DFT results

According to r²SCAN+rVV10 with HSE06 band edges, substitutional Si on the Ga site (Si_Ga) in Ba2GaGeN (P2_1/m) (at the chemical potential limit most favorable to the defect) (remark: further charges may be stable) has an E_form (EF at midgap) of 1.59 eV.